Sb2TeS2 (space group Pm)
functional: r²SCAN+rVV10
total magnetic moment: 0.00 μB/formula unit

PaNiSn (space group F-43m)
functional: r2SCAN
net magnetic moment: 0.84 μB/formula unit

AlVBO4 (space group Pnma)
functional: r²SCAN+U
net moment: 0.00 μB/formula unit

TaWCo3Cu (space group R3m)
functional: r2SCAN
remark: another spin order may be lower
magnetic moment per formula unit: 6.41 μB